Task: estimate the r2SCAN+DMFT at 600 K, paramagnetic result for Sr4Nb4O11 (strontium niobium oxide) [P4/mmm].
Answer: mass enhancement by DMFT 1.23, instantaneous local moment by DMFT 1.568 μB and paramagnet's gap by DMFT 0.0 eV

Task: estimate the DFT-r2SCAN result for BaNb7O9 (barium niobium oxide) [P4/mmm].
Answer: phonon energy below which half of the resistivity at 77 K lies 22 meV

Task: estimate the r2SCAN+U and HSE06 result for Mn2FeGaO6 (manganese iron gallium oxide) [P1].
Answer: highest polar longitudinal frequency 727 cm-1

Q: What does r2SCAN+rVV10 give for HgUCl5 [Imma]?
A: The nearest neighbours (U–Cl) is 2.47 Å and the nearest neighbours (Hg–Cl) is 3.51 Å.

Q: What does DFT-HSE06 give for Ba2AuP [R3m]?
A: The lattice constant a is 4.645 Å, the lattice constant c is 24.14 Å, the density is 5.550 g/cm³ and the mean distance to the nearest neighbour is 3.262 Å.

Q: What does r2SCAN+rVV10 give for orthorhombic CuTe(001) deposited on tetragonal BaCu2O2(112)?
A: The shortest distance across is 2.62 Å and the interface dipole is 0.0920 eV.

Task: estimate the DFT-r2SCAN result for Mg3WO6 (magnesium tungsten oxide) [R-3].
Answer: hole Frohlich coupling 9.47 and mean longitudinal polar phonon 76 meV

Task: estimate the r2SCAN+rVV10 result for CdC2O2N2H6I2 [P-1].
Answer: nearest neighbours (N–H) 1.01 Å, nearest neighbours (C–H) 1.10 Å, nearest neighbours (C–O) 1.25 Å, nearest neighbours (Cd–O) 2.35 Å and nearest neighbours (H–I) 2.91 Å